First-principles data

formula	symmetry	theory	result
monoclinic NiPd8Ag2	C2/m	r²SCAN	Ni magnetic moment 1.29 μ_B
monoclinic SrAg2MnV2O8	C2/c	r²SCAN+U	Mn magnetic moment 4.16 μ_B; V magnetic moment 0.08 μ_B
rhombohedral Zr3TaFe8	R3m	r²SCAN	Ta magnetic moment -0.73 μ_B
monoclinic Sr2PaVS6	P2_1/c	r²SCAN	Pa magnetic moment 0.08 μ_B; V magnetic moment 1.70 μ_B
tetragonal Eu2ZnN2	I4/mmm	r²SCAN	Eu magnetic moment 6.45 μ_B; N magnetic moment -0.10 μ_B
Zr4Cu2O	Fd-3m	r²SCAN	Cu magnetic moment 0.04 μ_B
cubic AlCr4Se8	F-43m	r²SCAN	Cr magnetic moment 2.85 μ_B
orthorhombic potassium vanadyl phosphate (KVO(PO4))	P2_12_12_1	r²SCAN+U	V magnetic moment 0.71 μ_B
cubic CeNi4Cd	F-43m	r²SCAN	Ce magnetic moment -0.06 μ_B; Ni magnetic moment 0.04 μ_B
Ba6RuAu	R-3	r²SCAN	Ru magnetic moment 0.10 μ_B
monoclinic NaSr2CrF8	P2_1/c	r²SCAN+U	Cr magnetic moment 2.39 μ_B
trigonal KMnCrF6	P-31c	r²SCAN+U	Mn magnetic moment 4.28 μ_B; Cr magnetic moment 2.43 μ_B; F magnetic moment 0.04 μ_B
FePt2	I4/mmm	r²SCAN	Fe magnetic moment 3.34 μ_B; Pt magnetic moment 0.33 μ_B
rhombohedral Y3Ni7Rh2	R-3m	r²SCAN	Rh magnetic moment 0.49 μ_B
WMn2B4	Immm	r²SCAN	W magnetic moment -0.06 μ_B; Mn magnetic moment 2.16 μ_B
tetragonal CrNi3Rh12	P4/mmm	r²SCAN	Cr magnetic moment -2.64 μ_B
Tl3MnV2F9	P-3m1	r²SCAN+U	Mn magnetic moment 4.27 μ_B
orthorhombic Fr2FeSe2	Ibam	r²SCAN+rVV10	Fe magnetic moment 3.38 μ_B; Se magnetic moment 0.11 μ_B
cubic Cs2NaEuCl6	Fm-3m	r²SCAN+rVV10	Eu magnetic moment 6.11 μ_B; Cl magnetic moment -0.03 μ_B
tetragonal Fe5GeB2	I4/mcm	r²SCAN	Ge magnetic moment -0.08 μ_B; B magnetic moment -0.11 μ_B
cubic YMnNi4	F-43m	r²SCAN	Y magnetic moment -0.07 μ_B; Mn magnetic moment 4.14 μ_B; Ni magnetic moment 0.45 μ_B
tetragonal Rb2BaPuF8	I-4m2	r²SCAN	Pu magnetic moment 3.60 μ_B
orthorhombic LiUPuSe4	Imma	r²SCAN+rVV10	U magnetic moment 2.06 μ_B; Pu magnetic moment 4.77 μ_B
tetragonal NiRh2	P4/nmm	r²SCAN	Ni magnetic moment 0.93 μ_B
trigonal LiGaPaCl6	P-31c	r²SCAN+rVV10	Pa magnetic moment 0.93 μ_B
Gd2CCl	R-3m	r²SCAN	Gd magnetic moment 7.02 μ_B; C magnetic moment -0.20 μ_B
orthorhombic Ni2IrSe4	Imma	r²SCAN	Ir magnetic moment 0.06 μ_B
cubic Cm2RuH6	Fm-3m	r²SCAN	Cm magnetic moment 6.68 μ_B; Ru magnetic moment 0.09 μ_B
monoclinic Pb2YbSbO6	C2/m	r²SCAN	Yb magnetic moment 0.93 μ_B
tetragonal Co14Al	P4_2/mnm	r²SCAN	Al magnetic moment -0.09 μ_B
monoclinic CrV2O6	Pc	r²SCAN+U	Cr magnetic moment 2.33 μ_B
EuMgGa3	I-4m2	r²SCAN	Eu magnetic moment 6.83 μ_B